First-principles data

Formula & Symmetry & Case & Functional & Remark & Result & observed \\
\hline
Ga3AlBP5 & Imm2 & on the lattice of Ga3AlBAs5 & HISS & - & calculated band gap 1.97 eV & - \\
CrAg5 & Cmmm & - & GGA-PBEsol & - & lowest optical phonon frequency at Γ (imaginary shown as negative) 100.8 cm⁻¹ & - \\
amorphous Ta2O5 & - & interstitial Cu & HSE & this method missed its lab check; a learned potential made the glass & standard deviation of the vertical +3 → +2 trap level above the valence band edge, taken over sites 0.23 eV; standard deviation of the vertical +2 → +1 trap level above the valence band edge, taken over sites 0.25 eV; standard deviation of the vertical +1 → +2 trap level above the valence band edge, taken over sites 0.48 eV & - \\
RuCaO$_4$ & I4$_1$ & neutral Ca monovacancy, 24-atom cell, μ$_i$ = μ$_i$(pure element) & GGA-PBEsol & - & ΔE$_f$ 6.80 eV & - \\
Zn2VO(PO4)2 & I4cm & Zn 2p3/2 core level & HSE & - & binding energy with respect to the top of the valence band 1017.42 eV & - \\
zinc-blende InSb & - & - & HSEsol & - & unit-cell edge length a 6.475 Å & a = 6.479 Å (sphalerite, 298 K) \\
NbHoBa$_2$O$_6$ & Fm$\bar{3}$m & - & r²SCAN & - & volume 15.0 Å³ per atom & - \\
FeNiY$_2$O$_6$ & P2$_1$/c & - & r2SCAN+U & - & net spin moment 0.60 Bohr magnetons per atom & - \\
AuSeO$_3$ & P$\bar{1}$ & (0 0 1) facet, terminated by a half-occupied layer of Au, with O beneath, from the bulk band edges & HSE & - & conduction band minimum below the vacuum level 5.10 eV & - \\
ZnSr$_3$ & P4/mmm & - & GGA-PBEsol & - & E$_{form}$ -0.07 eV/atom & - \\
Ca$_3$GeO & Pnma & (1 0 0) facet, Ca-terminated, with CaGeO beneath & r²SCAN & The ionisation energy lies outside the usual range, so it may be wrong & E$_{surf}$ 0.85 J m-2 & - \\
VLiS$_2$ & P$\bar{3}$m1 & (10$\bar{1}$1) facet, S-terminated, with V beneath & r²SCAN & - & electron work function 5.64 eV & - \\